Simulation summary

AmBrCl2 [Pm] by r²SCAN+rVV10 → calculated E_g 0.42 eV
NaYW2O8 [I-4], on the lattice of NaBiW2O8 by HSE06 → calculated E_g 5.46 eV
C2H8AgAsF6N2 [Pnma] by HSE06 → calculated E_g 4.16 eV
TlSbSe2 [P21/m] by HSE06 → calculated E_g 0.99 eV [lab value: TlSbSe2 (monoclinic, P21): band gap = 0.82 eV (single crystal)]
LiVO(AsO4) [Pnma] by HSE06 → calculated E_g 3.47 eV
TiN [R3m] by HSE06 → calculated E_g 0.00 eV [lab value: TiN (rock-salt (B1), Fm-3m): band gap = 0 eV (a metal, no gap)]
Co4Ni3Ag [P-4m2] by r²SCAN → calculated E_g 0.00 eV
Hf3IrHg2Al3 [P-62m], at 12 GPa by LAK → calculated E_g 0.00 eV